Computed values

Within r²SCAN, Co5Ni7 (space group Cmmm) is found to have a conventional cell volume of 253.7 Å³ and a number of formula units Z of 2.

LuN2Nb (space group P63/mmc) was studied in r²SCAN, where its cell volume (8 atoms) equals 93.20 Å³ and its volume per atom equals 11.65 Å³.